Computed values

Compound & Space group & Method & Hydrostatic bulk modulus [GPa] \\
\hline
Ag$_2$MnSbS$_4$ & Pmn2$_1$ & r2SCAN & 40.2 \\
Sr6YSc(BO3)6 & R-3 & r2SCAN & 77.3 \\
Ag2CdSiTe3Se & Cm & r2SCAN+rVV10 & 46.1 \\
Ba$_2$LaCu$_3$O$_6$ & P4/mmm & r2SCAN & 96.4 \\
SrTaO2N & Pmc21 & r2SCAN & 161 \\
Ti3NiIr2Zn2Al & Amm2 & r2SCAN & 176 \\
Pr$_3$Ni & Pnma & r2SCAN & 36.2 \\